DFT results

Formula	Space group	Method	Result
monoclinic TlUBr₆	Cc, No. 9	r2SCAN+rVV10	electrons per atom (filled shells, Tl 6s) 2.0; band centre from the valence band top (filled shells, Tl 6s) -3.38 eV; electrons per atom (filled shells, Tl 6p) 0.7; electrons per atom (filled shells, U 6d) 2.5; electrons per atom (filled shells, U 5f) 2.8; band centre from the valence band top (filled shells, U 5f) -0.87 eV
tetragonal AgAuGa₂S₄	I-4, No. 82	DFT-r2SCAN	electrons per atom (filled shells, Ga 4p) 1.7; electrons per atom (filled shells, S 3p) 4.7; band centre from the valence band top (filled shells, S 3p) -3.62 eV
HfTi4In5	P4/mmm	DFT-r2SCAN	electrons per atom (filled shells, In 5p) 2.4; band centre from the Fermi level (filled shells, In 5p) -3.20 eV
CsCuZrTe2S	Cmcm	r2SCAN+rVV10	electrons per atom (filled shells, Cs 5p) 6.0; band centre from the valence band top (filled shells, Cs 5p) -9.20 eV; electrons per atom (filled shells, Cu 3d) 9.7; band centre from the valence band top (filled shells, Cu 3d) -2.67 eV; electrons per atom (filled shells, Zr 4d) 2.8; band centre from the valence band top (filled shells, Zr 4d) -3.29 eV
K3CdZn2F9	P-3m1	DFT-r2SCAN	electrons per atom (filled shells, F 2p) 5.8; band centre from the valence band top (filled shells, F 2p) -2.62 eV
tetragonal Pt₁₂Ga₃Si	P4/mmm, No. 123	DFT-r2SCAN	electrons per atom (filled shells, Pt 5d) 8.9; band centre from the Fermi level (filled shells, Pt 5d) -3.56 eV; electrons per atom (filled shells, Ga 4s) 1.3; band centre from the Fermi level (filled shells, Ga 4s) -6.69 eV; electrons per atom (filled shells, Ga 4p) 2.1; band centre from the Fermi level (filled shells, Ga 4p) -4.98 eV
La4CuAl3	P4/mmm	DFT-r2SCAN	electrons per atom (filled shells, Al 3p) 1.9; band centre from the Fermi level (filled shells, Al 3p) -1.40 eV
Ba8In2Si	C2/m	DFT-r2SCAN	electrons per atom (filled shells, Si 3p) 4.2; band centre from the Fermi level (filled shells, Si 3p) -1.32 eV
rhombohedral BaZrBi₂	R-3m, No. 166	r2SCAN+rVV10	electrons per atom (filled shells, Bi 6p) 4.1; band centre from the Fermi level (filled shells, Bi 6p) -2.16 eV
monoclinic Cs₂ZrBr₄Cl₂	C2/m, No. 12	r2SCAN+rVV10	electrons per atom (filled shells, Cs 5p) 6.0; band centre from the valence band top (filled shells, Cs 5p) -6.43 eV; electrons per atom (filled shells, Zr 4d) 2.5; electrons per atom (filled shells, Br 4p) 5.5; band centre from the valence band top (filled shells, Br 4p) -1.23 eV; electrons per atom (filled shells, Cl 3p) 5.5
rhombohedral Li₃Sc₃ZrS₈	R-3m, No. 166	DFT-r2SCAN	electrons per atom (filled shells, Sc 3d) 1.6; electrons per atom (filled shells, Zr 4d) 2.6; electrons per atom (filled shells, S 3p) 4.9; band centre from the valence band top (filled shells, S 3p) -2.13 eV
CaCoO3	C2/c	r2SCAN+U	electrons per atom (filled shells, Co 3d) 6.8; band centre from the Fermi level (filled shells, Co 3d) -4.74 eV; electrons per atom (filled shells, O 2p) 5.1; band centre from the Fermi level (filled shells, O 2p) -2.52 eV
tetragonal Sc₅Cu₄Au	P4/mmm, No. 123	DFT-r2SCAN	electrons per atom (filled shells, Sc 3d) 1.9; band centre from the Fermi level (filled shells, Sc 3d) -1.96 eV; electrons per atom (filled shells, Cu 3d) 9.7; band centre from the Fermi level (filled shells, Cu 3d) -3.35 eV; electrons per atom (filled shells, Au 5d) 9.6; band centre from the Fermi level (filled shells, Au 5d) -5.29 eV
orthorhombic CaScAg₄	Cmmm, No. 65	DFT-r2SCAN	electrons per atom (filled shells, Sc 3d) 1.9; band centre from the Fermi level (filled shells, Sc 3d) -1.56 eV; electrons per atom (filled shells, Ag 4d) 9.8; band centre from the Fermi level (filled shells, Ag 4d) -4.98 eV
SrLa3P4	P2/c	r2SCAN+rVV10	electrons per atom (filled shells, La 5d) 2.0; electrons per atom (filled shells, La 4f) 0.2; band centre from the Fermi level (filled shells, La 4f) -0.69 eV; electrons per atom (filled shells, P 3p) 4.1; band centre from the Fermi level (filled shells, P 3p) -1.02 eV
hexagonal Y₂CSe	P6₃/mmc, No. 194	DFT-r2SCAN	electrons per atom (filled shells, Y 4d) 1.8; electrons per atom (filled shells, C 2p) 3.4; band centre from the valence band top (filled shells, C 2p) -1.16 eV; electrons per atom (filled shells, Se 4p) 4.7; band centre from the valence band top (filled shells, Se 4p) -3.19 eV
Mg8Pd2Sn	Imm2	DFT-r2SCAN	electrons per atom (filled shells, Pd 4d) 9.7; band centre from the Fermi level (filled shells, Pd 4d) -3.20 eV; electrons per atom (filled shells, Sn 5s) 1.8; band centre from the Fermi level (filled shells, Sn 5s) -7.86 eV; electrons per atom (filled shells, Sn 5p) 4.4; band centre from the Fermi level (filled shells, Sn 5p) -2.87 eV
usovite-type Ba₂CaCoFe₂F₁₄	-	r2SCAN+U	electrons per atom (filled shells, Ba 5p) 6.0; band centre from the valence band top (filled shells, Ba 5p) -10.72 eV; electrons per atom (filled shells, Co 3d) 7.1; band centre from the valence band top (filled shells, Co 3d) -2.07 eV; electrons per atom (filled shells, Fe 3d) 5.5; band centre from the valence band top (filled shells, Fe 3d) -6.62 eV
cubic WMo₂Cr	F-43m, No. 216	DFT-r2SCAN	electrons per atom (filled shells, W 5d) 4.8; band centre from the Fermi level (filled shells, W 5d) -3.01 eV; electrons per atom (filled shells, Mo 4d) 5.2; band centre from the Fermi level (filled shells, Mo 4d) -3.06 eV; electrons per atom (filled shells, Cr 3d) 5.1; band centre from the Fermi level (filled shells, Cr 3d) -2.20 eV
monoclinic K₂LaPuS₄	P2/m, No. 10	r2SCAN+rVV10	electrons per atom (filled shells, Pu 5f) 5.3; band centre from the valence band top (filled shells, Pu 5f) -0.64 eV; electrons per atom (filled shells, S 3p) 4.8; band centre from the valence band top (filled shells, S 3p) -2.59 eV
triclinic C₂₂H₂₈K₂O₁₄	P-1, No. 2	r2SCAN+rVV10	electrons per atom (filled shells, K 3p) 6.0; band centre from the valence band top (filled shells, K 3p) -10.97 eV; electrons per atom (filled shells, H 1s) 0.5; band centre from the valence band top (filled shells, H 1s) -5.81 eV; electrons per atom (filled shells, C 2p) 2.7; band centre from the valence band top (filled shells, C 2p) -4.44 eV
cubic Mn₂Ir₆B	Fm-3m, No. 225	DFT-r2SCAN	electrons per atom (filled shells, Mn 3d) 5.5; band centre from the Fermi level (filled shells, Mn 3d) -2.76 eV; electrons per atom (filled shells, Ir 5d) 7.9; band centre from the Fermi level (filled shells, Ir 5d) -3.38 eV; electrons per atom (filled shells, B 2p) 2.6; band centre from the Fermi level (filled shells, B 2p) -5.88 eV
orthorhombic Sc₂CoNiAl	Imm2, No. 44	DFT-r2SCAN	electrons per atom (filled shells, Sc 3d) 1.9; band centre from the Fermi level (filled shells, Sc 3d) -2.00 eV; electrons per atom (filled shells, Co 3d) 8.0; band centre from the Fermi level (filled shells, Co 3d) -1.55 eV; electrons per atom (filled shells, Ni 3d) 8.9; band centre from the Fermi level (filled shells, Ni 3d) -2.25 eV
orthorhombic Na₄PbCl₆	Cmcm, No. 63	DFT-r2SCAN	electrons per atom (filled shells, Pb 6s) 2.0; band centre from the valence band top (filled shells, Pb 6s) -5.69 eV; electrons per atom (filled shells, Pb 6p) 1.2; electrons per atom (filled shells, Cl 3p) 5.7; band centre from the valence band top (filled shells, Cl 3p) -1.14 eV